Calculated properties

formula  symmetry  method  conventional cell volume (hexagonal axes) [Å³]  number of atoms in the cell
rhombohedral Zr2GaN  R-3m  WC  190.4  12